Simulation summary

Within r²SCAN, Ca4BiPO in No. 107 is found to have a longitudinal e_max of 0.56 C/m², an effective d33 along the optimum direction of 6.7 pC/N, a max. shear d coefficient of 6.8 pC/N, a magnitude of the hydrostatic piezoelectric coefficient dh of 3.7 pC/N, a maximum longitudinal piezoelectric voltage coefficient of 51.3 mV m/N and a max. coupling kt² of 2.5 %.
Within r²SCAN, La2CuAlS5 in Cmc21 is found to have a longitudinal e_max of 0.63 C/m², an effective d33 along the optimum direction of 9.6 pC/N, a max. shear d coefficient of 11.8 pC/N, a magnitude of the hydrostatic piezoelectric coefficient dh of 0.1 pC/N, a maximum longitudinal piezoelectric voltage coefficient of 47.2 mV m/N and a max. coupling kt² of 1.7 %.
Zr2NiRuSb2 in No. 122 was studied in r²SCAN, where its longitudinal e_max equals 0.41 C/m², its effective d33 along the optimum direction equals 3.0 pC/N, its max. shear d coefficient equals 5.7 pC/N, its magnitude of the hydrostatic piezoelectric coefficient dh equals 0.0 pC/N, its maximum longitudinal piezoelectric voltage coefficient equals 13.2 mV m/N and its max. coupling kt² equals 0.3 %.
ZnTiN2 (zinc titanium nitride) in No. 122 was studied in r²SCAN, where its longitudinal e_max equals 0.17 C/m², its effective d33 along the optimum direction equals 1.0 pC/N, its max. shear d coefficient equals 4.0 pC/N, its magnitude of the hydrostatic piezoelectric coefficient dh equals 0.0 pC/N, its maximum longitudinal piezoelectric voltage coefficient equals 8.1 mV m/N and its max. coupling kt² equals 0.1 %.
In2S5 in No. 9 was studied in r2SCAN+rVV10 and r2SCAN, where its longitudinal e_max equals 2.62 C/m², its effective d33 along the optimum direction equals 139 pC/N, its max. shear d coefficient equals 177 pC/N, its magnitude of the hydrostatic piezoelectric coefficient dh equals 20.1 pC/N, its maximum longitudinal piezoelectric voltage coefficient equals 196 mV m/N and its max. coupling kt² equals 30.9 %.
Within r2SCAN+rVV10 and r2SCAN, Tl3VS4 in I-43m is found to have a longitudinal e_max of 0.67 C/m², a magnitude of the hydrostatic piezoelectric coefficient dh of 0.0 pC/N, a maximum longitudinal piezoelectric voltage coefficient of 333 mV m/N, a max. coupling kt² of 6.9 %, a maximum effective transverse piezoelectric coefficient e31,f of 1.18 C/m² and a (e31,f²/ε)_max of 6.8 GPa.
Within r2SCAN+rVV10 and r2SCAN, ordered GeTe0.875Se0.125 in No. 160 is found to have a longitudinal e_max of 2.67 C/m², an effective d33 along the optimum direction of 81.7 pC/N, a max. shear d coefficient of 159 pC/N, a magnitude of the hydrostatic piezoelectric coefficient dh of 34.4 pC/N, a maximum longitudinal piezoelectric voltage coefficient of 131 mV m/N and a max. coupling kt² of 19.1 %.
Bi6HfO8(PO4)2 in No. 5 was studied in r²SCAN, where its longitudinal e_max equals 1.95 C/m², its magnitude of the hydrostatic piezoelectric coefficient dh equals 19.1 pC/N, its max. coupling kt² equals 8.1 %, its largest squared electromechanical coupling factor for thickness-shear vibration equals 10.6 %, its maximum effective transverse piezoelectric coefficient e31,f equals 1.07 C/m² and its (e31,f²/ε)_max equals 3.0 GPa.
Within r²SCAN, BiTa7O19 in No. 188 is found to have a longitudinal e_max of 0.62 C/m², a magnitude of the hydrostatic piezoelectric coefficient dh of 0.0 pC/N and a max. coupling kt² of 0.4 %.
Within r2SCAN+rVV10 and r2SCAN, WMo3Se2S6 in No. 187 is found to have a longitudinal e_max of 0.04 C/m², an effective d33 along the optimum direction of 0.2 pC/N, a max. shear d coefficient of 0.5 pC/N, a magnitude of the hydrostatic piezoelectric coefficient dh of 0.0 pC/N, a maximum longitudinal piezoelectric voltage coefficient of 1.8 mV m/N and a max. coupling kt² of 0.0 %.
Within r2SCAN+rVV10 and r2SCAN, ordered AlSb0.5As0.5 in No. 122 is found to have a longitudinal e_max of 0.09 C/m², an effective d33 along the optimum direction of 0.9 pC/N, a max. shear d coefficient of 1.6 pC/N, a magnitude of the hydrostatic piezoelectric coefficient dh of 0.0 pC/N, a maximum longitudinal piezoelectric voltage coefficient of 9.0 mV m/N and a max. coupling kt² of 0.1 %.
Sr2MgSnO5 in No. 36 was studied in r²SCAN, where its longitudinal e_max equals 1.20 C/m², its effective d33 along the optimum direction equals 22.8 pC/N, its max. shear d coefficient equals 21.2 pC/N, its magnitude of the hydrostatic piezoelectric coefficient dh equals 17.2 pC/N, its maximum longitudinal piezoelectric voltage coefficient equals 173 mV m/N and its max. coupling kt² equals 16.7 %.
Within r²SCAN, CdBeSe2 in No. 122 is found to have a longitudinal e_max of 0.09 C/m², an effective d33 along the optimum direction of 1.1 pC/N, a max. shear d coefficient of 2.2 pC/N, a magnitude of the hydrostatic piezoelectric coefficient dh of 0.0 pC/N, a maximum longitudinal piezoelectric voltage coefficient of 13.0 mV m/N and a max. coupling kt² of 0.1 %.
Cu2CdGeTeS3 in No. 8 was studied in r²SCAN, where its longitudinal e_max equals 0.24 C/m², its effective d33 along the optimum direction equals 4.0 pC/N, its max. shear d coefficient equals 6.2 pC/N, its magnitude of the hydrostatic piezoelectric coefficient dh equals 0.6 pC/N, its maximum longitudinal piezoelectric voltage coefficient equals 36.3 mV m/N and its max. coupling kt² equals 0.4 %.
MnSnGeO6 in P42nm was studied in r2SCAN+U and HSE06, where its longitudinal e_max equals 0.11 C/m², its effective d33 along the optimum direction equals 0.4 pC/N, its max. shear d coefficient equals 0.8 pC/N, its magnitude of the hydrostatic piezoelectric coefficient dh equals 0.2 pC/N, its maximum longitudinal piezoelectric voltage coefficient equals 2.6 mV m/N and its max. coupling kt² equals 0.0 %.
Mg3FeSi2O8 in No. 26 was studied in r2SCAN+U and HSE06, where its longitudinal e_max equals 0.13 C/m², its effective d33 along the optimum direction equals 1.1 pC/N, its max. shear d coefficient equals 2.7 pC/N, its magnitude of the hydrostatic piezoelectric coefficient dh equals 0.3 pC/N, its maximum longitudinal piezoelectric voltage coefficient equals 17.0 mV m/N and its max. coupling kt² equals 0.1 %.